Calculated properties

1. Rh2GeAs (No. 26): DFT (r2SCAN) phonon energy at 50% accumulation of the 77 K electrical resistivity 13 meV
2. antiperovskite La3PbC: PBEsol + spin-orbit coupling phonon energy at 50% accumulation of the 77 K electrical resistivity 7.9 meV
3. VW2Mo (No. 216): DFT (r2SCAN) phonon energy at 50% accumulation of the 77 K electrical resistivity 21 meV
4. VNi2Zn (P4/mmm): DFT (r2SCAN) phonon energy at 50% accumulation of the 77 K electrical resistivity 20 meV